LaAgMoWO8 (space group I-4)
functional: PBEsol
unit cell volume: 327.8 Å³
number of atoms in the cell: 24

La₂RhPdB₂N₂ (space group P4̄m2)
functional: PET-OMat-S (machine-learned potential)
cell volume V: 114.8 Å³
number of formula units Z: 1

LiZnGaAs₂ (space group P4̄m2)
functional: r2SCAN
cell volume: 96.95 Å³
number of formula units Z: 1
volume per atom: 19.39 Å³

ScInAl₂N₄ (space group C2/m)
functional: PET-OMat-S (machine-learned potential)
unit cell volume: 165.0 Å³
number of formula units Z: 2

Ba₂BiI (space group R3̄m)
functional: PET-OMAD-S (machine-learned potential)
volume of the conventional unit cell (hexagonal axes): 540.3 Å³
number of atoms in the cell: 12

Ti₄ZnInN₂ (space group P6̄m2)
functional: SevenNet-0 (machine-learned potential)
cell volume: 110.3 Å³
number of formula units Z: 1

InGaAlP₃ (space group P3m1)
functional: PET-OMat-S (machine-learned potential)
cell volume V: 135.9 Å³
number of atoms in the cell: 6

ordered SnS₀.₅Se₀.₅ (space group R3̄m)
functional: PBE
volume of the unit cell (hexagonal axes, 12 atoms): 316.7 Å³

C₁₃H₁₃NO (space group P1̄)
functional: r2SCAN+rVV10
cell volume (56 atoms): 486.6 Å³

ScHfNb (space group P4/nmm)
functional: r2SCAN
cell volume: 130.1 Å³
number of atoms in the cell: 6
volume per atom: 21.69 Å³

ScNbMnFe (space group F4̄3m)
functional: PBEsol
unit cell volume (Z = 4): 225.4 Å³

Pt₆SnSi₂ (space group P6̄2m)
functional: PET-OMAD-S (machine-learned potential)
unit cell volume (Z = 1): 138.9 Å³
volume per atom: 15.44 Å³

Al₂BiSb (space group P2)
functional: r2SCAN+rVV10
conventional cell volume: 2210 Å³
number of formula units Z: 20
volume per atom: 27.62 Å³

Ga₅AlAs₆ (space group C222)
functional: PET-OMat-S (machine-learned potential)
unit cell volume (24 atoms): 570.7 Å³

K₃Ce₃CrS₈ (space group R3̄m)
functional: r2SCAN+rVV10
volume of the unit cell (hexagonal axes): 1237 Å³
number of atoms in the cell: 45
volume per atom: 27.49 Å³

Nb₂Ru (space group P4/mmm)
functional: N12
unit cell volume (6 atoms): 97.46 Å³

Ca₄Bi₂O (space group I4̄2d)
functional: r2SCAN
unit cell volume: 992.9 Å³
number of atoms in the cell: 28
volume per atom: 35.46 Å³

Fe2Co3Ag3 (space group P4mm)
functional: LDA
unit cell volume: 101.1 Å³
number of atoms in the cell: 8
volume per atom: 12.63 Å³

epsilon-Ni₃N
functional: r2SCAN
unit cell volume (Z = 2): 76.80 Å³

Zr2SnAsTe2 (space group P-4m2)
functional: r2SCAN+D3(BJ)
cell volume (Z = 1): 138.4 Å³

Rb₃Sr₂TaO₆ (space group C2/m)
functional: r2SCAN
cell volume: 417.8 Å³
number of atoms in the cell: 24
volume per atom: 17.41 Å³

Hf6In2N (space group Fm-3m)
functional: SCAN
volume of the unit cell: 683.8 Å³
number of atoms in the cell: 36
volume per atom: 18.99 Å³

InSc2AlO6 (space group R3)
functional: MACE-MPA-0 (machine-learned potential)
unit cell volume (hexagonal axes): 340.8 Å³
number of formula units Z: 3

HfZrS₃Te (space group Cm)
functional: rVV10
conventional cell volume: 306.1 Å³
number of formula units Z: 2
volume per atom: 25.51 Å³

A15 Ti₃Pt
functional: MS-B86bl
volume of the unit cell (8 atoms): 127.1 Å³
volume per atom: 15.89 Å³

TiNiGe (space group P6̄m2)
functional: PET-OMat-S (machine-learned potential)
conventional cell volume: 41.67 Å³
number of formula units Z: 1

IrPdCuAl (space group F4̄3m)
functional: MACE-MPA-0 (machine-learned potential)
unit-cell volume (16 atoms): 218.4 Å³

Zr₃MnO₈ (space group Fmm2)
functional: PBE+U
cell volume V (Z = 4): 535.7 Å³

Lu2Cd3Sn3 (space group Fmmm)
functional: LDA
unit-cell volume: 697.9 Å³
number of formula units Z: 4

Tl₃AsS₃ (space group R3m)
functional: PET-OMAD-S (machine-learned potential)
unit cell volume (hexagonal axes): 536.4 Å³
number of atoms in the cell: 21
volume per atom: 25.54 Å³

ZrSiC₂ (space group P6₃mc)
functional: SevenNet-0 (machine-learned potential)
unit cell volume: 107.1 Å³
number of atoms in the cell: 8
volume per atom: 13.39 Å³

Li4CuBr5 (space group R3m)
functional: r2SCAN
unit cell volume (hexagonal axes, Z = 3): 727.0 Å³